First-principles data

sodium orthoborate (Na3BO3) (space group No. 63) | DFT (r2SCAN) | conventional cell volume 332.1 Å³ | number of atoms in the cell 28
ScRh2NiB (space group No. 123) | DFT-PBEsol | conventional cell volume 64.01 Å³ | number of atoms in the cell 5
Ba2CuFeO5 (space group No. 47) | r2SCAN+U | conventional cell volume (9 atoms) 123.6 Å³
Cs2SnSb2 (space group No. 72) | DFT (r2SCAN) | conventional cell volume 962.2 Å³ | number of formula units Z 4
NbW2B4 (space group No. 71) | DFT (r2SCAN) | conventional cell volume (14 atoms) 137.8 Å³ | volume per atom 9.840 Å³
Ba4PtAu (space group No. 12) | hybrid DFT (HSE06) | conventional cell volume (12 atoms) 586.1 Å³ | volume per atom 48.84 Å³
cubic perovskite barium zirconate | r2SCAN+rVV10 | conventional cell volume 73.75 Å³ | number of atoms in the cell 5 | volume per atom 14.75 Å³
Ce2(CN2)NCl (space group No. 65) | DFT (r2SCAN) | conventional cell volume (Z = 4) 490.3 Å³
BaMgSn (space group No. 129) | DFT-PBE | conventional cell volume (Z = 2) 201.2 Å³ | volume per atom 33.54 Å³
Zn5S2Se2Te (space group No. 160) | AM05 | conventional cell volume (hexagonal axes) 671.0 Å³ | number of formula units Z 3
ordered Cu2ZnSnSe0.5S1.5Te2 (space group No. 8) | PET-OMat-S (machine-learned potential) | conventional cell volume (32 atoms) 804.0 Å³ | volume per atom 25.13 Å³
Fr2ZnTe2 (space group No. 72) | DFT-PBEsol | conventional cell volume 856.0 Å³ | number of formula units Z 4 | volume per atom 42.80 Å³
Nb2W2O11 (space group No. 166) | r2SCAN+rVV10 | conventional cell volume (hexagonal axes, 45 atoms) 690.3 Å³
tetragonal diplatinum silicide | TM | conventional cell volume 91.52 Å³ | number of formula units Z 2
indium sulfide (In2S3) (space group No. 167) | DFT (r2SCAN) | conventional cell volume (hexagonal axes) 669.0 Å³ | number of atoms in the cell 30
Co4Pd8NiPt3 (space group No. 160) | DFT-PBEsol | conventional cell volume (hexagonal axes, 48 atoms) 649.5 Å³
PdGa2 (space group No. 140) | rSCAN | conventional cell volume 196.3 Å³ | number of atoms in the cell 12
cubic CsPbCl3 (space group Pm-3m) | hybrid DFT (HSE06) | conventional cell volume (Z = 1) 184.8 Å³
ScVNi2Sb2 (space group No. 160) | DFT (r2SCAN) | conventional cell volume (hexagonal axes) 321.3 Å³ | number of formula units Z 3
Cu2In2SiGeSe8 (space group C2) | DFT (r2SCAN) | conventional cell volume 713.1 Å³ | number of formula units Z 2 | volume per atom 25.47 Å³
Ba16Hf15TeO48 (space group No. 160) | DFT (r2SCAN) | conventional cell volume (hexagonal axes, 240 atoms) 3521 Å³ | volume per atom 14.67 Å³
C40 chromium disilicide | r2SCAN+D3 | conventional cell volume 102.5 Å³ | number of formula units Z 3 | volume per atom 11.39 Å³
ScHfOsAl (space group No. 216) | DFT (r2SCAN) | conventional cell volume 282.7 Å³ | number of atoms in the cell 16
L10 ZnPt (space group P4/mmm) | DFT-PBE | conventional cell volume 29.25 Å³ | number of atoms in the cell 2